DFT results

orthorhombic Ba2AgZrSe5 (Cmc21) by r²SCAN+rVV10 → field gradient Vzz (Ag) -4.91 ×10²¹ V/m², field gradient's asymmetry (Ag) 0.30, field gradient Vzz (Zr) -4.77 ×10²¹ V/m², field gradient's asymmetry (Zr) 0.41, quadrupole coupling size (Zr) 20.3 MHz, highest NQR line (Zr) 5.91 MHz
tetragonal ZrAgAl2 (P4/mmm) by DFT (r2SCAN) → field gradient Vzz (Al) 2.83 ×10²¹ V/m², field gradient's asymmetry (Al) 0.06, quadrupole coupling size (Al) 10.0 MHz, highest NQR line (Al) 3.01 MHz
triclinic Cr4OF11 (P1) by r²SCAN+U → field gradient Vzz (O) -10.9 ×10²¹ V/m², field gradient's asymmetry (O) 0.98, quadrupole coupling size (O) 6.73 MHz, highest NQR line (O) 1.79 MHz
trigonal K2ZrAs2O6 (P-3m1) by DFT (r2SCAN) → field gradient Vzz (O) 9.71 ×10²¹ V/m², field gradient's asymmetry (O) 0.12, quadrupole coupling size (O) 6.01 MHz, highest NQR line (O) 1.80 MHz
monoclinic FeHC5O4 (C2/m) by DFT (r2SCAN) → field gradient Vzz (Fe) 14.3 ×10²¹ V/m², field gradient's asymmetry (Fe) 0.46, field gradient Vzz (H) 2.85 ×10²¹ V/m², field gradient's asymmetry (H) 0.04, quadrupole coupling size (H) 0.197 MHz, highest NQR line (H) 0.150 MHz
orthorhombic CeFeO3 (Pnma) by r²SCAN+U → field gradient Vzz (Fe) -0.52 ×10²¹ V/m², field gradient's asymmetry (Fe) 0.88
cubic Sm3Rh4Ge13 (Pm-3n) by DFT (r2SCAN) → field gradient Vzz (Rh) 3.32 ×10²¹ V/m², field gradient's asymmetry (Rh) 0.00
tetragonal Y2TiGe2 (P4/mbm) by DFT (r2SCAN) → field gradient Vzz (Y) 0.66 ×10²¹ V/m², field gradient's asymmetry (Y) 0.73, field gradient Vzz (Ti) 1.65 ×10²¹ V/m², field gradient's asymmetry (Ti) 0.00, quadrupole coupling size (Ti) 9.86 MHz, highest NQR line (Ti) 2.11 MHz
orthorhombic HfRhZn2 (Pmmn) by DFT (r2SCAN) → field gradient Vzz (Hf) 19.5 ×10²¹ V/m², field gradient's asymmetry (Hf) 0.34, quadrupole coupling size (Hf) 1592 MHz, highest NQR line (Hf) 337 MHz, field gradient Vzz (Rh) 2.85 ×10²¹ V/m², field gradient's asymmetry (Rh) 0.30
tetragonal Y2ScZrO (P4/mmm) by DFT (r2SCAN) → field gradient Vzz (Y) -0.83 ×10²¹ V/m², field gradient's asymmetry (Y) 0.91, field gradient Vzz (Sc) -4.17 ×10²¹ V/m², field gradient's asymmetry (Sc) 0.00, quadrupole coupling size (Sc) 22.2 MHz, highest NQR line (Sc) 4.75 MHz
tetragonal Ba2Pt4SnSb3 (P-4m2) by DFT (r2SCAN) → field gradient Vzz (Ba) -1.79 ×10²¹ V/m², field gradient's asymmetry (Ba) 0.67, quadrupole coupling size (Ba) 10.2 MHz, highest NQR line (Ba) 5.47 MHz, field gradient Vzz (Sn) -15.3 ×10²¹ V/m², field gradient's asymmetry (Sn) 0.00
orthorhombic TiRh2Al8 (Immm) by DFT (r2SCAN) → field gradient Vzz (Ti) -2.55 ×10²¹ V/m², field gradient's asymmetry (Ti) 0.96, quadrupole coupling size (Ti) 15.2 MHz, highest NQR line (Ti) 2.94 MHz, field gradient Vzz (Rh) -6.77 ×10²¹ V/m², field gradient's asymmetry (Rh) 0.20
NaCaVCl6 (P-31c) by r²SCAN+U+rVV10 → field gradient Vzz (Na) 0.00 ×10²¹ V/m², field gradient Vzz (Ca) 1.28 ×10²¹ V/m², field gradient's asymmetry (Ca) 0.00, quadrupole coupling size (Ca) 1.27 MHz, highest NQR line (Ca) 0.271 MHz, field gradient Vzz (V) 7.33 ×10²¹ V/m²
tetragonal YSc3Ag4 (P4/mmm) by DFT (r2SCAN) → field gradient Vzz (Y) -3.45 ×10²¹ V/m², field gradient's asymmetry (Y) 0.00
tetragonal Sr2Au3GaSn4 (P-4m2) by DFT (r2SCAN) → field gradient Vzz (Sr) 2.49 ×10²¹ V/m², field gradient's asymmetry (Sr) 0.51, quadrupole coupling size (Sr) 18.4 MHz, highest NQR line (Sr) 3.00 MHz, field gradient Vzz (Ga) -6.12 ×10²¹ V/m², field gradient's asymmetry (Ga) 0.00
tetragonal CaNi4P2 (P42/mnm) by DFT (r2SCAN) → field gradient Vzz (Ca) -1.76 ×10²¹ V/m², field gradient's asymmetry (Ca) 0.15, quadrupole coupling size (Ca) 1.74 MHz, highest NQR line (Ca) 0.372 MHz, field gradient Vzz (Ni) -1.79 ×10²¹ V/m², field gradient's asymmetry (Ni) 0.69